Calculated properties

1. EuI2F (P63/mmc): r2SCAN+rVV10 conventional cell volume 236.1 Å³, number of atoms in the cell 8
2. CuInCl<sub>4</sub> (I-4): r2SCAN+D3(BJ)+SOC unit cell volume (12 atoms) 305.4 Å³
3. Mg<sub>2</sub>SSe (P3m1): PBEsol cell volume V 291.3 Å³, number of formula units Z 3, volume per atom 24.28 Å³
4. Mg3Pt12Ga (P4/mmm): r2SCAN unit cell volume (Z = 1) 241.4 Å³
5. MgPtZn (Cmcm): r2SCAN unit cell volume 198.8 Å³, number of formula units Z 4, volume per atom 16.57 Å³
6. MgTe<sub>2</sub>O<sub>5</sub> (C2/c): MS1 unit cell volume (Z = 4) 462.3 Å³
7. Rb5YO4 (Pbca): r2SCAN unit cell volume 1986 Å³, number of formula units Z 8
8. Sn2Pb5Si (R3m): PBEsol cell volume (hexagonal axes, Z = 3) 880.8 Å³
9. K<sub>2</sub>TaNbO<sub>6</sub> (R3m): LDA volume of the unit cell (hexagonal axes) 372.6 Å³, number of atoms in the cell 30
10. chalcopyrite AuInTe<sub>2</sub>: PBEsol volume of the unit cell 521.7 Å³, number of formula units Z 4
11. NaH<sub>2</sub>P<sub>3</sub>O<sub>6</sub>F<sub>6</sub> (P1): r2SCAN+rVV10 cell volume 472.3 Å³, number of formula units Z 2
12. clathrate-I Ba<sub>4</sub>Au<sub>3</sub>Ge<sub>20</sub>: optB86b-vdW unit cell volume 1286 Å³, number of formula units Z 2, volume per atom 23.82 Å³
13. CuZnO<sub>2</sub> (P3m1): PBEsol unit cell volume 137.9 Å³, number of formula units Z 3
14. Rb<sub>3</sub>La<sub>2</sub>SmS<sub>6</sub> (C2/m): r2SCAN+rVV10 cell volume V 710.9 Å³, number of formula units Z 2
15. Au<sub>8</sub>In (I4/mmm): LDA unit-cell volume 308.7 Å³, number of atoms in the cell 18
16. Y3ScCu2 (Pmc21): r2SCAN unit cell volume 291.4 Å³, number of formula units Z 2